Compound & Case & Theory & Remark & Result \\
\hline
amorphous O$_{66.67}$Hf$_{33.33}$ & Zn dopant on a Hf site, site average, E$_F$ = 0 at the VBM, chemical potentials from bulk hcp Zn and hcp Hf & r²SCAN & the same calculation in HSE06 failed its lab check; a learned potential made the glass & formation energy for q = 0 8.64 eV; formation energy for q = -1 9.69 eV; formation energy for q = -2 10.15 eV \\
θ-Al$_2$O$_3$ & neutral vacant O site (on the site with bonds of Al 1.75, Al 1.75, Al 1.87 Å), neutral & HSE & this method missed its lab check & formation energy relative to ½ O$_2$(g) 6.44 eV \\
amorphous Al$_{42.86}$O$_{42.86}$N$_{14.29}$ & F interstitial, arithmetic mean over sites, Fermi level at E$_V$, with respect to molecular F$_2$ & HSE & this method failed its lab check in oxides; a learned potential made the glass; the carrier often lies away from the defect & formation energy for q = 0 -1.99 eV \\
amorphous Hf2Si2O5N2 & N on O's site, mean over sites, Fermi level at the valence band's top, against N2 molecules and O2 molecules & HSE & this method failed its lab check in oxides; a learned potential made the glass & formation energy for q = +1 3.47 eV; formation energy for q = 0 4.80 eV; formation energy for q = -1 5.90 eV \\
amorphous ZrSiO4 & interstitial B, mean over sites, Fermi level at the valence band's top, against α-rhombohedral B & r²SCAN & the same calculation in HSE06 failed its lab check; a learned potential made the glass & formation energy for q = +3 -7.36 eV; formation energy for q = +2 -4.08 eV; formation energy for q = +1 -1.13 eV \\
amorphous O$_{45.45}$Si$_{36.36}$N$_{18.18}$ & Ga dopant on a Si site, mean over defect sites, Fermi level at the valence band maximum, referenced to elemental Si and alpha-phase Ga & r²SCAN & the same calculation in HSE06 failed its lab check in oxides; a learned potential made the glass & formation energy for q = 0 4.15 eV; formation energy for q = -1 4.77 eV; formation energy for q = -2 9.37 eV \\